{"formula": "AgAl deposited on Al₂O₃", "xc": "r2SCAN", "remark": "a learned potential made the glass", "vacuum work function of the separated metal slab [eV]": 4.21, "work per unit area to separate the interface without relaxation [J/m2]": 1.31}
{"formula": "Co3V2O8", "sg": "Cmc21", "xc": "r2SCAN+U", "temperature derivative of thermal pressure in the a direction at room temperature [MPa/K]": 3.3, "thermal pressure coefficient along the b axis at room temperature [MPa/K]": 2.8, "thermal pressure slope ∂P_th/∂T along c at room temperature [MPa/K]": 2.6}